- hexagonal Re3WZr2 [P6_3/mmc, No. 194]: DFT (r2SCAN) bulk modulus K 254 GPa